{"compound": "non-crystalline (Ge₀.₅₈Si₀.₄₂)O₂", "method": "r2SCAN+rVV10", "remark": "a learned potential made the glass", "density d [g/cm³]": 3.08}
{"compound": "Ge₂NbO₆", "space_group": "P2₁/c, monoclinic", "method": "r2SCAN", "ρ_calc [g/cm³]": 6.16, "energy above the convex hull of competing phases [meV atom⁻¹]": 78, "E_coh [eV atom⁻¹]": 5.58}
{"compound": "Cu₂FeAlO₅", "space_group": "P1̄, triclinic", "method": "r2SCAN+U", "ρ_calc [g/cm³]": 5.17, "energy above the convex hull of competing phases [meV atom⁻¹]": 53}
{"compound": "non-crystalline titanium zinc niobium oxide (Ti₀.₄₇Zn₀.₃₄Nb₀.₁₉O₁.₇₅₅)", "method": "r2SCAN+rVV10", "remark": "a learned potential made the glass", "density d [g/cm³]": 4.59}
{"compound": "GeTe", "space_group": "R3̄m, rhombohedral", "method": "r2SCAN+rVV10", "ρ_calc [g/cm³]": 5.82, "energy above the convex hull of competing phases [meV atom⁻¹]": -39, "E_coh [eV atom⁻¹]": 3.34, "DOS(E_F) [per eV per atom]": 0.06, "experiment": "GeTe (R3m): density 6.14 g/cm³, cohesive energy 589 kJ/mol (heats of formation)"}
{"compound": "AgCu₂O₂(SO₄)₂", "space_group": "C2/m, monoclinic", "method": "r2SCAN", "ρ_calc [g/cm³]": 4.29}
{"compound": "Ba₂IrIn", "space_group": "Cm, monoclinic", "method": "r2SCAN+rVV10", "ρ_calc [g/cm³]": 6.12}
{"compound": "BaCd₂S₃", "space_group": "Immm, orthorhombic", "method": "r2SCAN", "ρ_calc [g/cm³]": 5.187, "average distance from each atom to its closest neighbor [Å]": 2.728, "a-axis length [Å]": 4.015, "b [Å]": 6.050, "cell length c [Å]": 12.08, "mean distance d_avg of the 6 nearest atoms from the Cd site [Å]": 2.838}